A vacant antimony site (VSb) in Ca2Sb2S5 (space group P21/c) (Wyckoff 4e, x = 0.12, y = 0.74, z = 0.57) was studied in r²SCAN+rVV10 with HSE06 band edges, where its (+/-) charge transition level above the VBM equals 0.61 eV, its (+/-) charge transition level below the CBM equals 1.53 eV, its (2-/3-) charge transition level above the VBM equals 1.32 eV and its (2-/3-) charge transition level below the CBM equals 0.83 eV.
Within HSE, an interstitial ruthenium atom (Ru_i) in melt-quenched amorphous In–Ga–Zn–O (14.3 at.% In, 14.3 at.% Ga, 14.3 at.% Zn and 57.1 at.% O) (site average) (remark: this method failed its lab check; a learned potential made the glass) is found to have a (3+/2+) charge transition level above the VBM of 2.06 eV and a (3+/2+) charge transition level below the CBM of 0.63 eV.
Gallium at the germanium position (GaGe) in MgGeTe2 (space group R-3m) was studied in HSE (remark: further charges may be stable), where its (+/-) charge transition level above the VBM equals 0.25 eV and its (+/-) charge transition level below the CBM equals 0.38 eV.
Within HSE, Se vacancy in Sr2GeSe4 (space group Ama2) (site 8c at 0.06 0.28 0.14) (remark: further charges may be stable) is found to have a (2+/+) charge transition level above the VBM of 0.82 eV, a (2+/+) charge transition level below the CBM of 1.88 eV, a (+/0) charge transition level above the VBM of 0.92 eV and a (+/0) charge transition level below the CBM of 1.78 eV.
Interstitial Ti in amorphous SiO2 (mean over sites) was studied in HSE (remark: this method failed its lab check; a learned potential made the glass; HSE06 spreads holes too much in silica), where its (2+/+) charge transition level above the VBM equals 4.18 eV, its (2+/+) charge transition level below the CBM equals 3.32 eV, its (+/0) charge transition level above the VBM equals 4.87 eV, its (+/0) charge transition level below the CBM equals 2.62 eV, its (2+/0) charge transition level above the VBM equals 4.52 eV and its (2+/0) charge transition level below the CBM equals 2.97 eV.
Within HSE, carbon at the arsenic position (CAs) in ordered GaSb0.25As0.75 (space group P-43m) is found to have a (0/-) charge transition level above the VBM of 0.03 eV and a (0/-) charge transition level below the CBM of 0.81 eV.
O vacancy in ZnPt3O6 (space group Cmmm) (site 8p at 0.21 0.37 0) was studied in r²SCAN with HSE06 band edges (remark: further charges may be stable), where its (0/-) charge transition level above the VBM equals 0.50 eV and its (0/-) charge transition level below the CBM equals 0.72 eV.
Fluorine at the oxygen position (FO) in Cd2P6O17 (space group P21/c) (Wyckoff 4e, x = 0.27, y = 0.01, z = 0.34) was studied in r²SCAN with HSE06 band edges (remark: By its imaginary polar vibration the perfect crystal would distort at 0 K, and these numbers are for the undistorted form), where its (+/-) charge transition level above the VBM equals 4.17 eV and its (+/-) charge transition level below the CBM equals 2.27 eV.
Within HSE, a vacant sulfur site (VS) in NbAg3Se2S2 (space group Cmm2) is found to have a (0/-) charge transition level above the VBM of 2.16 eV and a (0/-) charge transition level below the CBM of 0.13 eV.
Within HSE, a vacant oxygen site (VO) in hexagonal La2O3 is found to have a (2+/+) charge transition level above the VBM of 3.69 eV, a (2+/+) charge transition level below the CBM of 1.62 eV, a (+/0) charge transition level above the VBM of 4.14 eV, a (+/0) charge transition level below the CBM of 1.16 eV, a (0/2-) charge transition level above the VBM of 5.06 eV and a (0/2-) charge transition level below the CBM of 0.25 eV.
Within r²SCAN with HSE06 band edges, Hf vacancy in Hf3SnO8 (space group P2) (site 1a at 0 0 0) is found to have a (3-/4-) charge transition level above the VBM of 2.31 eV and a (3-/4-) charge transition level below the CBM of 3.20 eV.
Tin at the bismuth position (SnBi) in Bi2CaO4 (space group C2/m) was studied in HSE, where its (+/-) charge transition level above the VBM equals 2.06 eV and its (+/-) charge transition level below the CBM equals 0.86 eV.
Within r²SCAN+rVV10 with HSE06 band edges, chromium at the magnesium position (CrMg) in ordered MgSe0.75S0.25 (space group Pmn21) (position 2a, x/a = 0, y/b = 0.15, z/c = 0) is found to have a (2+/+) charge transition level above the VBM of 0.34 eV, a (2+/+) charge transition level below the CBM of 3.52 eV, a (+/0) charge transition level above the VBM of 1.38 eV, a (+/0) charge transition level below the CBM of 2.48 eV, a (0/-) charge transition level above the VBM of 2.96 eV and a (0/-) charge transition level below the CBM of 0.90 eV.
A vacant lithium site (VLi) in BeLiP (space group P4/nmm) was studied in HSE, where its (0/-) charge transition level above the VBM equals 0.03 eV and its (0/-) charge transition level below the CBM equals 1.74 eV.
Within r²SCAN+rVV10 with HSE06 band edges, Dy substituting for Cu in orthorhombic Rb₂CuTaSe₄ (space group Fddd) (remark: 4f levels left out) is found to have a (+/0) charge transition level above the VBM of 1.21 eV, a (+/0) charge transition level below the CBM of 1.70 eV, a (0/-) charge transition level above the VBM of 2.46 eV and a (0/-) charge transition level below the CBM of 0.44 eV.
A zirconium–carbon defect pair (ZrAl–CN) in wurtzite AlN was studied in r²SCAN (remark: C_N–Zr_Al(+4) may not be converged), where its (4+/3+) charge transition level above the VBM equals -0.57 eV.
A molybdenum-on-magnesium antisite (MoMg) in Mo3Mg2O8 (space group P63mc) (Wyckoff position 2b at (1/3, 2/3, 0.39)) was studied in HSE (remark: further charges may be stable), where its (3+/2+) charge transition level above the VBM equals 0.18 eV, its (3+/2+) charge transition level below the CBM equals 1.72 eV, its (2+/+) charge transition level above the VBM equals 0.70 eV and its (2+/+) charge transition level below the CBM equals 1.20 eV.
Bromine at the oxygen position (BrO) in melt-quenched amorphous Zr–O (33.3 at.% Zr and 66.7 at.% O) (site average) was studied in HSE (remark: this method failed its lab check; a learned potential made the glass; the carrier often lies away from the defect), where its (+/-) charge transition level above the VBM equals 4.51 eV and its (+/-) charge transition level below the CBM equals 0.70 eV.
Fluorine at the selenium position (FSe) in RhSbSe (space group P213) was studied in r²SCAN with HSE06 band edges (remark: further charges may be stable), where its (+/0) charge transition level above the VBM equals 1.14 eV and its (+/0) charge transition level below the CBM equals 0.05 eV.
Carbon at the nitrogen position (CN) in Zr3O3N2 (space group Cmcm) was studied in HSE (remark: further charges may be stable), where its (3+/-) charge transition level above the VBM equals 1.66 eV and its (3+/-) charge transition level below the CBM equals 2.42 eV.
O vacancy in CaHfSiO5 (space group C2/c) (site 4e at 0 0.09 0.25) was studied in r²SCAN with HSE06 band edges (remark: further charges may be stable), where its (2+/+) charge transition level above the VBM equals 4.01 eV, its (2+/+) charge transition level below the CBM equals 2.70 eV, its (+/0) charge transition level above the VBM equals 5.14 eV, its (+/0) charge transition level below the CBM equals 1.57 eV, its (0/-) charge transition level above the VBM equals 6.05 eV and its (0/-) charge transition level below the CBM equals 0.66 eV.
Within HSE, cobalt at the aluminum position (CoAl) in melt-quenched amorphous La–Al–O (20 at.% La, 20 at.% Al and 60 at.% O) (site average) (remark: this method failed its lab check; a learned potential made the glass) is found to have a (+/0) charge transition level above the VBM of 0.85 eV, a (+/0) charge transition level below the CBM of 4.42 eV, a (0/-) charge transition level above the VBM of 2.25 eV, a (0/-) charge transition level below the CBM of 3.02 eV, a (-/2-) charge transition level above the VBM of 4.70 eV and a (-/2-) charge transition level below the CBM of 0.56 eV.
Nitrogen at the oxygen position (NO) in LiCsSO4 (space group Pnma) (Wyckoff 4c, x = 0.27, y = 0.25, z = 0.73) was studied in HSE (remark: The perfect crystal gains by a distortion that a defect or a carrier set off in another calculation, so it is probably unstable at 0 K, and these numbers are for the undistorted form), where its (+/0) charge transition level above the VBM equals 1.32 eV, its (+/0) charge transition level below the CBM equals 5.80 eV, its (0/-) charge transition level above the VBM equals 3.29 eV and its (0/-) charge transition level below the CBM equals 3.83 eV.
Within r²SCAN with HSE06 band edges, interstitial oxygen (O_i) in Ti2PbO6 (space group C2/m) is found to have a (4+/3+) charge transition level above the VBM of 0.40 eV, a (4+/3+) charge transition level below the CBM of 1.83 eV, a (3+/2+) charge transition level above the VBM of 1.17 eV, a (3+/2+) charge transition level below the CBM of 1.06 eV, a (2+/+) charge transition level above the VBM of 1.24 eV and a (2+/+) charge transition level below the CBM of 0.98 eV.
Hf on Si's site in SrHfSi3O9 (space group P-6c2) was studied in r²SCAN with HSE06 band edges, where its (+/0) charge transition level above the VBM equals 1.00 eV, its (+/0) charge transition level below the CBM equals 5.55 eV, its (0/-) charge transition level above the VBM equals 6.19 eV, its (-/2-) charge transition level above the VBM equals 6.20 eV and its (-/2-) charge transition level below the CBM equals 0.34 eV.
Within DD-RSH-CAM, Li on Sr's site in Sr2PO3N (space group Pnma) (site 4c at 0.16 0.25 0.58) (remark: further charges may be stable) is found to have a (0/-) charge transition level above the VBM of 1.82 eV and a (0/-) charge transition level below the CBM of 4.87 eV.
As on Ta's site in amorphous Ta2O5 (mean over sites) was studied in HSE (remark: this method failed its lab check; a learned potential made the glass), where its (0/2-) charge transition level above the VBM equals 2.96 eV and its (0/2-) charge transition level below the CBM equals 1.93 eV.
Within DD-RSH-CAM, antimony at the selenium position (SbSe) in AsSe2 (space group C2) (Wyckoff 4c, x = 0.03, y = 0.28, z = 0.93) is found to have a (+/0) charge transition level above the VBM of 0.61 eV, a (+/0) charge transition level below the CBM of 1.22 eV, a (0/-) charge transition level above the VBM of 0.81 eV and a (0/-) charge transition level below the CBM of 1.01 eV.
A hydrogen–silicon defect pair (H_i–Si_Al) in α-Al2O3 (space group R-3c) was studied in PBE0, where its (2+/0) charge transition level above the VBM equals 5.42 eV and its (0/-) charge transition level above the VBM equals 6.84 eV.
Within DD-RSH-CAM, an interstitial molybdenum atom (Mo_i) in trigonal YOF (remark: further charges may be stable) is found to have a (6+/5+) charge transition level above the VBM of 1.54 eV, a (6+/5+) charge transition level below the CBM of 6.99 eV, a (5+/4+) charge transition level above the VBM of 2.15 eV, a (5+/4+) charge transition level below the CBM of 6.39 eV, a (4+/3+) charge transition level above the VBM of 3.21 eV and a (4+/3+) charge transition level below the CBM of 5.32 eV.
Within r²SCAN+rVV10 with HSE06 band edges, interstitial H in CdAl4Sb4S (space group R3m) is found to have a (+/-) charge transition level above the VBM of 0.48 eV and a (+/-) charge transition level below the CBM of 0.87 eV.
Within DD-RSH-CAM, phosphorus at the sulfur position (PS) in MgS (space group R3m) (position 3a, x/a = 0, y/b = 0, z/c = 0.31) (remark: further charges may be stable) is found to have a (0/-) charge transition level above the VBM of 2.70 eV and a (0/-) charge transition level below the CBM of 2.90 eV.